Simulation summary

We ran r²SCAN+U on the (01-12) facet of CuNiF6 [R-3] (outermost layer half a plane of F, subsurface 2 F and CuNi, from the bulk band edges) and found that its surface electron affinity is 8.9 eV.

When Ba2Cd4InSi3 [P-4m2] is calculated with PET-OMat-S (machine-learned potential), the E_f is -0.2 eV atom⁻¹.

When Zn2Ga2O5 [R3m] is calculated with r²SCAN, the phonon contribution to the Helmholtz free energy (T = 50 K) is 65 meV atom⁻¹, the phonon contribution to the Helmholtz free energy (T = 100 K) is 64 meV atom⁻¹, the phonon contribution to the Helmholtz free energy (T = 200 K) is 55 meV atom⁻¹, the phonon contribution to the Helmholtz free energy (T = 298 K) is 38 meV atom⁻¹, the phonon contribution to the Helmholtz free energy (T = 600 K) is -48 meV atom⁻¹ and the phonon contribution to the Helmholtz free energy (T = 1000 K) is -219 meV atom⁻¹.

We ran r²SCAN on LiNiCr4Se8 [F-43m] and found that its average volume per atom is 20 A^3/atom.

When AlSiSe3 [P-31m] (at T = 300 K) is calculated with r²SCAN+rVV10, the lattice thermal conductivity along the a axis within a single 100 nm grain is 6.8 W/m·K, the b-axis κ_ph within one 100 nm crystallite is 6.8 W/m·K and the c-axis lattice thermal conductivity of a single 100 nm grain is 0.78 W/m·K.

When SnS2 [P63/mmc] is calculated with r²SCAN+rVV10, the average volume per atom is 26 A^3/atom.

When the (0001) facet of WRu3 [P63/mmc] is calculated with r²SCAN (remark: on (0001), next to Ru and W), the energy of dissociatively adsorbed H2O with adjacent fragments, using the r²SCAN functional is -1.50 eV.

We ran HSE on LaZn2Ga3 [P6/mmm] and found that its bulk modulus K is 69 GPa.

We ran r²SCAN on Sc2CO [R-3m] and found that its Re(ε) at 633 nm is 8.9 and its ε_2 at 633 nm is 7.5.

We ran r²SCAN on Sc2Zr5O13 [R3] and found that its theoretical density is 5.45 g/cm^3, its formation energy ΔE_cp relative to the most competing phases is 38 meV atom⁻¹ and its crystal binding energy relative to isolated atoms is 7.40 eV atom⁻¹. Measurements on Sc2Zr5O13 (R-3) find a density of 5420 kg/m³.

When Ag2InAlSe4 [I-4] is calculated with an optimally tuned hybrid (PBE-based, with a spin-orbit correction), the offset of the lowest direct gap above the band gap, calculated with the optimally tuned hybrid is 0.00 eV.

We ran HSE on C11H12ClN3O [P-1] and found that its calculated bandgap energy is 3.2 eV.

We ran HSE on CeCuH4 [Ama2] and found that its calculated bandgap energy is 0.0 eV.

When BaMg6Au4 [P-6m2] is calculated with r²SCAN, the width of the photon-energy range with hyperbolic dispersion is 0.00 eV and the mean imaginary dielectric constant ε₂ due to interband transitions at wavelengths of 800 to 2500 nm is 52.

We ran r²SCAN on LuSeO3F [P-1] (-1% isotropic strain within the (001) plane) and found that its reciprocal of the direction-averaged inverse hole effective mass is 1.996 m_0, its E_strained − E_unstrained is 2.057 meV atom⁻¹ and its half-trace of the in-plane stress tensor (compression negative) is -1.438 GPa.

We ran SevenNet-l3i5 (machine-learned potential) on RbScSe2 [R-3m] and found that its bulk modulus K is 37 GPa.

When MoAl2 [Cmcm] is calculated with r²SCAN, the Im ε_inter at ħω = 0.5 eV is 13, the Im ε_inter at ħω = 0.75 eV is 23, the Im ε_inter at ħω = 1 eV is 18, the Im ε_inter at ħω = 1.25 eV is 14, the Im ε_inter at ħω = 1.5 eV is 13 and the Im ε_inter at ħω = 2 eV is 14.

We ran r²SCAN on Hf2TiRh5 [Pbam] and found that its optical absorption per unit volume of a small spherical particle in water between 400 and 700 nm is 11 μm²/μm³ and its optical absorption per unit volume of a small spherical particle in water between 700 and 1350 nm is 4.5 μm²/μm³.

We ran r²SCAN with HSE06 band edges on nitrogen at the oxygen position (N(O)) in high-pressure clinoenstatite (MgSiO3) (8f site, fractional coordinates 0.15, 0.44, 0.58) (remark: further charges may be stable) and found that its unpaired electron count at charge 0 is 1 and its unpaired electron count at charge -1 is 0.00.

When LaVMn2 [P3] is calculated with r²SCAN, the theoretical density is 6.03 g/cm^3, the formation energy ΔE_cp relative to the most competing phases is 50 meV atom⁻¹, the crystal binding energy relative to isolated atoms is 3.84 eV atom⁻¹ and the DOS at E_F is 0.57 per eV per atom.

We ran SevenNet-0 (machine-learned potential) on BeCu2PbTe4 [Ama2] and found that its average volume per atom is 29 A^3/atom.

We ran r²SCAN+rVV10 on NbGa3(001)/B4C(010) and found that its minimum atom–atom distance between film and substrate is 2.02 Å.

When C4S6 [P21/c] is calculated with r²SCAN+SOC, the VB spin splitting is 0.00 meV, the linear-in-k valence-band spin-splitting parameter is 0.00 eV Å, the conduction-band spin splitting Δ_c is 0.00 meV and the linear spin-splitting coefficient of the conduction band is 0.00 eV Å.

We ran HSE06+D3 on W2S7 [P3m1] and found that its calculated direct band gap is 1.94 eV, its calculated band gap including spin-orbit coupling is 1.75 eV, its theoretical density is 5.86 g/cm^3 and its formation energy ΔE_cp relative to the most competing phases is 61 meV atom⁻¹.